{"compound": "Hg2Ta2F11", "space_group": "C2/c", "method": "r2SCAN", "unit cell volume [Å³]": 2020, "number of atoms in the cell": 120}
{"compound": "Ti8Rh7Al15", "space_group": "Imm2", "method": "r2SCAN", "volume of the conventional unit cell [Å³]": 897.6, "number of formula units Z": 2, "volume per atom [Å³]": 14.96}
{"compound": "marcasite-type ruthenium diantimonide", "space_group": "Pnnm", "method": "AM05", "volume of the conventional unit cell [Å³]": 125.7, "number of atoms in the cell": 6}
{"compound": "ZrAu5Sb", "space_group": "P4/mmm", "method": "PET-MAD-S 1.6 (machine-learned potential)", "cell volume (Z = 1) [Å³]": 145.2}
{"compound": "Cs2Sb", "space_group": "Pnma", "method": "AM05", "remark": "it relaxed far from the starting structure", "unit cell volume (Z = 8) [Å³]": 1176}
{"compound": "TiCoNi", "space_group": "Imma", "method": "PET-OMat-S (machine-learned potential)", "unit cell volume (Z = 4) [Å³]": 148.3, "volume per atom [Å³]": 12.36}
{"compound": "Cu7InCr8O32", "space_group": "P-1", "method": "r²SCANh", "conventional cell volume [Å³]": 588.5, "number of formula units Z": 1}
{"compound": "Sn12As2P7", "space_group": "P-3m1", "method": "r2SCAN", "conventional cell volume (21 atoms) [Å³]": 499.2}
{"compound": "L21 MnNi2In", "method": "PBE", "conventional cell volume (16 atoms) [Å³]": 222.8}
{"compound": "Ti6Cd2Cu", "space_group": "Fmmm", "method": "HSE06", "conventional cell volume [Å³]": 626.1, "number of atoms in the cell": 36}
{"compound": "SMoO6", "space_group": "P4/mbm", "method": "PBEsol", "unit cell volume (16 atoms) [Å³]": 171.2}
{"compound": "Hf2ZrS3Te3", "space_group": "P3m1", "method": "r²SCAN+rVV10", "cell volume V (9 atoms) [Å³]": 238.0}
{"compound": "ordered BeTe0.5Se0.5", "space_group": "I-42d", "method": "r2SCAN", "unit cell volume [Å³]": 316.6, "number of atoms in the cell": 16}
{"compound": "Au6Si", "space_group": "P4/mmm", "method": "BEEF-vdW", "cell volume V [Å³]": 130.7, "number of atoms in the cell": 7, "volume per atom [Å³]": 18.67}
{"compound": "Ca2Ag2Au", "space_group": "C2/m", "method": "r2SCAN", "volume of the unit cell (Z = 4) [Å³]": 486.2}
{"compound": "KFe3", "space_group": "R-3m", "method": "r2SCAN", "volume of the unit cell (hexagonal axes) [Å³]": 589.0, "number of formula units Z": 6}
{"compound": "KMgBiBr6", "space_group": "P312", "method": "LAK", "unit cell volume (9 atoms) [Å³]": 312.4, "volume per atom [Å³]": 34.72}
{"compound": "CuAuSn", "space_group": "P4/nmm", "method": "BEEF-vdW", "cell volume V (Z = 2) [Å³]": 125.4}
{"compound": "CuPt3", "space_group": "P4/mmm", "method": "HSE06", "conventional cell volume (Z = 1) [Å³]": 57.45}
{"compound": "Sc2InSbTe2", "space_group": "P-4m2", "method": "PBEsol", "unit cell volume [Å³]": 144.8, "number of formula units Z": 1, "volume per atom [Å³]": 24.14}
{"compound": "ZrRuPtSi2", "space_group": "I-4m2", "method": "PBE", "unit cell volume (Z = 2) [Å³]": 158.0}
{"compound": "Na2Li3B5O10", "space_group": "P21/c", "method": "r2SCAN", "volume of the conventional unit cell [Å³]": 773.6, "number of formula units Z": 4}
{"compound": "TlGaCl6", "space_group": "R-3", "method": "BLYP", "cell volume (hexagonal axes, Z = 3) [Å³]": 653.4}
{"compound": "hexagonal ZrO", "space_group": "P-62m", "method": "PBEsol", "cell volume (6 atoms) [Å³]": 75.64}
{"compound": "LaCo3PtBe4", "space_group": "I4mm", "method": "r2SCAN", "conventional cell volume [Å³]": 224.1, "number of formula units Z": 2}
{"compound": "Mn2InTiTe5", "space_group": "P1", "method": "r²SCAN+rVV10", "unit cell volume (Z = 8) [Å³]": 2216}
{"compound": "HfTaTc2", "space_group": "Fm-3m", "method": "r2SCAN", "unit cell volume (16 atoms) [Å³]": 263.7}
{"compound": "A15 trichromium silicide", "method": "r2SCAN", "cell volume (Z = 2) [Å³]": 89.44}
{"compound": "LaLuN2", "space_group": "R-3m", "method": "HSEsol", "conventional cell volume (hexagonal axes) [Å³]": 186.2, "number of formula units Z": 3}
{"compound": "tungsten(VI) oxide", "space_group": "P4/nmm", "method": "r²SCAN+rVV10", "volume of the conventional unit cell (Z = 2) [Å³]": 110.6}
{"compound": "Fr2RbLuF6", "space_group": "Fm-3m", "method": "r2SCAN", "cell volume V (Z = 4) [Å³]": 893.6, "volume per atom [Å³]": 22.34}
{"compound": "NbMn4In", "space_group": "F-43m", "method": "MACE-MPA-0 (machine-learned potential)", "conventional cell volume [Å³]": 325.2, "number of atoms in the cell": 24}